According to r2SCAN shifted to the HSE06 gap, PdAgBaF6 (space group P1) has a direct absorption onset at α = 1 μm⁻¹ of 2.81 eV, a calculated energy difference ΔE (absorption onset minus band gap) of 0.07 eV, a direct absorption onset at α = 10 μm⁻¹ of 3.28 eV, an α at 589 nm (direct transitions only) of 0.00 per μm and a η_max of an ideal 0.5 μm thick solar cell (direct transitions only) of 4.7 %. According to r2SCAN+rVV10, defect chalcopyrite mercury gallium selenide (absolute temperature 300 K) has an a-axis lattice thermal conductivity of 2.1 W/(m K), a b-axis lattice thermal conductivity of 2.1 W/(m K) and a c-axis phonon thermal conductivity kph of 2.1 W/(m K). At the r2SCAN+U level, K4ScNp3O12 (space group C2/m) shows a 5f orbital population per Np atom (occupied states) of 3.6, a Np 5f-band center vs. VBM (occupied states) of -2.12 eV, a 2p orbital population per O atom (occupied states) of 4.7 and an O 2p-band center vs. VBM (occupied states) of -2.85 eV. According to r2SCAN+U, CrMgO3 (space group P-1) has an absolute value of the nuclear quadrupole coupling constant of chromium of 24.8 MHz and a highest zero-field quadrupole resonance frequency of the Cr nuclei of 13.0 MHz. At the r2SCAN+rVV10 level, CdSr2As2 (space group Cmc21) (absolute temperature 300 K) shows a phonon thermal conductivity (κph) of 2.0 W/(m K), a kL (no isotope scattering) of 2.0 W/(m K), a lattice thermal conductivity at a crystallite size of 100 nm of 1.4 W/(m K), a lattice thermal diffusivity (D_lat) of 1.4 mm²/s, an isochoric volumetric heat capacity of 1.41 MJ/(m³ K) and a heat-capacity-weighted anharmonic phonon linewidth as a percentage of frequency of 1.8. According to r2SCAN+rVV10, cesium magnesium bromide (CsMgBr3) (space group P63/mmc) (absolute temperature 300 K) has an upper cut-off frequency enclosing 50% of the integrated spectral thermal conductivity κ(ω) for 100 nm grains of 63 1/cm and an upper cut-off frequency enclosing 90% of the integrated spectral thermal conductivity κ(ω) for 100 nm grains of 228 1/cm. At the r2SCAN+U level, FeYSr3O6 (space group R-3c) (absolute temperature 300 K) shows a force from third-order IFCs as % of that from second-order IFCs at classical thermal displacements of 14, a four-phonon percentage of the total scattering rate of heat-carrying phonons of 6 and a 100 × κC/(κP + κC) of 11. At the r2SCAN level, In5Pt3Hf (space group P3m1) shows an average volume per atom of 21.8 Å³/atom. At the HSE06 level, LuBaTe2H (space group P4/mmm) (remark: doubtful: the differences between the cells may be largely numerical noise or rounding) shows a compression modulus of 45 GPa. At the r2SCAN level, ScZnGe (space group P63/mmc) shows an average partial charge on scandium by Bader partitioning of 1.54 e, an average partial charge on zinc by Bader partitioning of -0.32 e and an average partial charge on germanium by Bader partitioning of -1.22 e. According to r2SCAN+U, Li4Ca2FeSiO8 (space group P-42m) (remark: the magnetic order is undecided) has a largest site-resolved magnetic moment of 3.14 μ_B, a magnetization of 0.28 T and an energy of the lowest non-ferromagnetic order relative to the ferromagnetic state of 0.0 meV per magnetic atom. At the r2SCAN+rVV10 level, C12H8FeMoN2O4 (space group P21/m) shows an average Bader volume per N atom of 12.6 Å^3, an average Bader volume per H atom of 6.2 Å^3, an average Bader volume per Fe atom of 10.2 Å^3, an average Bader volume per Mo atom of 11.2 Å^3, an average Bader volume per C atom of 9.7 Å^3 and an average Bader volume per O atom of 17.4 Å^3. At the r2SCAN with HSE06 band edges level, a missing magnesium atom (v_Mg) in akimotoite (magnesium metasilicate) (growth conditions giving the lowest defect formation energy) shows an E_form (EF at midgap) of -0.65 eV. At the r2SCAN level, Hf6Ag7F31 (space group R-3) shows a formation enthalpy of -3.18 eV per atom. At the r2SCAN level, BiAg5Se5 (space group C2/m) shows a Drude plasma energy ħΩ_p of 3.16 eV, an rms electron group velocity at EF of 4.89 ×10⁵ m/s, a resistivity–mean free path product (ρλ) of 25.2 ×10⁻¹⁶ Ω m², a minimum plasma frequency of 2.50 eV, a maximum plasma frequency of 3.88 eV and a resistivity–mean free path product along the best axis of 16.4 ×10⁻¹⁶ Ω m². At the r2SCAN level, Al5O6(BO3) (space group Cmc21) (at 300 K) shows a frequency below which phonons contribute 50% of κL of 88 1/cm and a frequency below which phonons contribute 90% of κL of 273 1/cm. At the r2SCAN+rVV10 shifted to the HSE06 gap level, NH4Cl·NH3 (space group Pca21) shows a refractive index na at 589 nm of 1.44, a n (E ∥ b, λ = 589 nm) of 1.45 and a refractive index at 589 nm for light polarized along c of 1.45. At the r2SCAN+rVV10 level, Ca4Sb2Te (space group I-42d) shows an absolute value of the nuclear quadrupole coupling constant of antimony of 67.8 MHz, a highest zero-field quadrupole resonance frequency of the Sb nuclei of 18.8 MHz, a tellurium electric field gradient (Vzz) of 5.42 ×10²¹ V/m² and a tellurium electric field gradient (EFG) asymmetry parameter of 0.00. According to r2SCAN+rVV10, Sr3LaY2Te6 (space group C2/m) has an average partial charge on strontium by Bader partitioning of 1.41 e, an average partial charge on lanthanum by Bader partitioning of 1.53 e, an average partial charge on yttrium by Bader partitioning of 1.72 e and an average partial charge on tellurium by Bader partitioning of -1.53 e. According to r2SCAN, VRh3Zn2 (space group P4/mmm) has a free-carrier plasma energy without interband screening of 3.57 eV, an energy of the lowest plasmon mode of 13.05 eV, a solar absorptance αs (opaque) of 41 %, a luminous transmittance of a 10 nm thick film of 14 % and an avg. Im ε_inter for λ from 800 to 2500 nm of 40. According to HSE06, AlGa2BN4 (space group P-42m) has a minimum optical phonon frequency ω_min at the Γ point (imaginary modes negative) of 208.3 1/cm. According to HSE06 + spin-orbit coupling, Ti2HfMg3N6 (space group C2/m) has a thermopower of the undoped material at 900 K assuming DOS-proportional scattering of -236 uV/K. According to r2SCAN, Pt3Mg2O8 (space group C2/m) has a compression modulus of 138 GPa. According to r2SCAN+U, PuCd2Cs3Br9 (space group P-3m1) has a cadmium 4d density of states at the Fermi energy per eV per cadmium atom of 0.001, a plutonium 6d density of states at the Fermi energy per eV per plutonium atom of 0.021, a plutonium 5f density of states at the Fermi energy per eV per plutonium atom of 2.72 and a bromine 4p density of states at the Fermi energy per eV per bromine atom of 0.029.